Computed values

According to r²SCAN+rVV10, GeSb4Te4 (P-3m1) has a volume of the unit cell of 277.7 Å³, a number of atoms in the cell of 9 and a volume per atom of 30.85 Å³.

According to PET-MAD-S 1.6 (machine-learned potential), Sb2 Zn3 (Pn-3m, no. 224) has a unit cell volume of 248.3 Å³ and a number of formula units Z of 2.

According to r²SCAN+U, Mo1 Na3 O6 Sr2 (C2/m, no. 12) has a volume of the conventional unit cell of 339.6 Å³ and a number of atoms in the cell of 24.

At the r2SCAN level, Pd6CuSb (C2/m) shows a conventional cell volume (16 atoms) of 242.6 Å³ and a volume per atom of 15.16 Å³.